formula & space group & method & result \\
\hline
CuAu-ordered GaInP2 & P-4m2 & PET-OMAD-S (machine-learned potential) & unit cell volume 90.69 Å³; number of atoms in the cell 4 \\
Al9 Ti1 Y2 & P$\bar{3}$m1, No. 164 & MS-B86bl & unit cell volume (12 atoms) 217.4 Å³; volume per atom 18.12 Å³ \\
fluorite-type barium bromide & Fm$\bar{3}$m, No. 225 & DFT (PBE) & unit-cell volume (Z = 4) 470.1 Å³ \\
AgNiPd2O6 & C2/m & r2SCAN+U & conventional cell volume 263.4 Å³; number of formula units Z 2 \\